Task: estimate the DFT-r2SCAN result for Lu incorporated on the Hf site in glassy HfSiO4 (avg. over sites) (remark: the same calculation in HSE06 failed its lab check; a learned potential made the glass).
Answer: transition level above valence band (0/-1) 0.49 eV

Task: estimate the DD-RSH-CAM result for a native O interstitial in orthorhombic Tm3B5O12 (space group Pmna) (remark: 4f levels left out).
Answer: transition level above valence band (+2/+1) 1.99 eV, transition level below conduction band (+2/+1) 6.96 eV, transition level above valence band (+1/0) 2.12 eV, transition level below conduction band (+1/0) 6.82 eV, transition level above valence band (0/-1) 4.76 eV and transition level below conduction band (0/-1) 4.19 eV

Task: estimate the r2SCAN with HSE06 band edges result for Ge on the Bi site in orthorhombic Bi2GeO5 (space group Cmc2_1).
Answer: transition level above valence band (+3/+1) 0.76 eV, transition level below conduction band (+3/+1) 3.00 eV, transition level above valence band (+1/-1) 2.36 eV and transition level below conduction band (+1/-1) 1.40 eV

Q: What does DFT-HSE06 give for a S vacancy defect in monoclinic MgPSeS2 (space group C2/m)?
A: The transition level above valence band (+1/0) is 0.29 eV, the transition level below conduction band (+1/0) is 3.16 eV, the transition level above valence band (0/-1) is 3.16 eV, the transition level below conduction band (0/-1) is 0.29 eV, the transition level above valence band (-1/-2) is 3.28 eV and the transition level below conduction band (-1/-2) is 0.17 eV.